DFT results

With r2SCAN meta-GGA, we obtain for V12IrGe3 in Pmmm a product of resistivity and electron mean free path along the least favourable axis of 18.1 ×10⁻¹⁶ Ω m².

With r2SCAN meta-GGA, we obtain for WMoN4 in P1 a net magnetic moment μ of 0.00 μ_B/atom.

With r2SCAN meta-GGA, we obtain for Ru$_{2}$WTa$_{3}$ in P4/mmm, #123 an average imaginary part of the interband relative permittivity (800–2500 nm) of 38.

With r2SCAN meta-GGA, we obtain for CaCu4Sb2 in R-3m an enthalpy of formation of -0.28 eV per atom.

With PBEsol+DMFT, we obtain for Ni4In2SnSb in Pm (on the lattice of Cu4In2SnSb) a largest persistent d-electron local moment in the paramagnet of 0.082 μB, a max. instantaneous d moment of 0.988 μB and an effective mass enhancement of 1.364.

Calculations on PdFr$_{2}$Br$_{6}$ in Fm-3m, #225 with r2SCAN+rVV10 yield an electron density-of-states effective mass of 1.3 m_e, an effective conduction band density of states (300 K) of 3.5e+19 cm⁻³, an energy distance from the lowest conduction band to the next of 0.74 eV, an effective mass of a hole (m*$_{h}$) of 1.9 m_e, a density-of-states mass m$_{d}$* for holes of 7.2 m_e and a valence band effective density of states N$_{v}$ at 300 K of 4.8e+20 cm⁻³.

Calculations on the cubic Fe(110)/orthorhombic LaGaO$_{3}$(100) contact with r2SCAN+rVV10 with HSE06 band edges (remark: this method failed a lab check: a barrier's change between two metals on one substrate) yield an electron injection barrier of 1.65 eV and a hole injection barrier of 3.86 eV.

Calculations on Ga$_{2}$Mn$_{6}$CN in Fm-3m, #225 with r2SCAN meta-GGA yield a shear elastic modulus of 76.9 GPa, an E of 191 GPa, a Poisson's coefficient ν of 0.24, a volumetric mass density of 6.64 g/cc, a bulk modulus (K) of 122 GPa and a universal elastic anisotropy index of 0.12.